DFT results

At the r²SCAN level, Ba2 Cu3 Rh1 Sb4 in P-4m2 shows an energy above hull of 93 meV/atom, a cohesive energy of 3.70 eV/atom, a states at Fermi level of 0.36 per eV per atom, an unenhanced Sommerfeld coefficient of 8.5 mJ/(mol K²), a density of 7.42 g/cm³ and a formation energy with spin-orbit coupling of -0.562 eV/atom. At the PBEsol+DMFT level, the (110) facet of Ti1 V1 Zn4 in P4/mmm (thickness t = 5.8 Å) shows an electronic heat capacity coefficient γ of 16.020 mJ/(mol K²).